{"compound": "K2CeSb2S6", "space_group": "C2/m", "method": "r²SCAN+rVV10", "occupied Sb 5s band center relative to the valence band maximum [eV]": -7.81, "number of 5p electrons per antimony atom in filled states": 2.2, "number of 3p electrons per sulfur atom in filled states": 4.7, "occupied S 3p band center relative to the valence band maximum [eV]": -2.39}
{"compound": "AgSbSe2", "space_group": "Pnma", "method": "r²SCAN+rVV10", "occupied Se 4p band center relative to the valence band maximum [eV]": -2.72}
{"compound": "Cu2MnGeTe2S2", "space_group": "Fmm2", "method": "DFT-r2SCAN", "occupied S 3p band center relative to the valence band maximum [eV]": -4.41}
{"compound": "Cs3Ca2PaS6", "space_group": "C2/m", "method": "r²SCAN+rVV10", "occupied S 3p band center relative to the valence band maximum [eV]": -1.03}
{"compound": "Li2MnSnCl6", "space_group": "R3", "method": "r²SCAN+U", "occupied Cl 3p band center relative to the valence band maximum [eV]": -2.71}